{"compound": "4H-zinc monosulfide", "system": "F(S), site 2b at 1/3 2/3 0.44, in the growth that favours it most", "method": "r²SCAN with HSE06 band edges", "formation energy with Fermi level at valence band top (charge +1) [eV]": -0.70, "formation energy with Fermi level at valence band top (charge -1) [eV]": 4.42}